Sr2(NO3)(OH)3 in P-62m, S on O's site, site 3f at 0.81 0 0, in equilibrium with the phases into which the crystal would decompose by r2SCAN with HSE06 band edges (remark: further charges may be stable) => formation energy with Fermi level in mid gap 8.61 eV
BaAg₆Sn₂ in P4/mmm by r²SCAN => volume 22.9 Å³ per atom
AgCuAl₂Te₄ in I-4, at a temperature of 600 K by r2SCAN+rVV10 => cubic forces at classical thermal displacements percent of harmonic 30, four phonon percent of heat carrying phonons scattering 32, tunnelling percent of conductivity 7
SiSe₂ in P2₁/c, N-for-Se substitution, Wyckoff position 4e at (0.42, 0.17, 0.4) by r2SCAN+rVV10 with HSE06 band edges (remark: further charges may be stable) => emission width at 300 K (electron capture at charge 0) 0.31 eV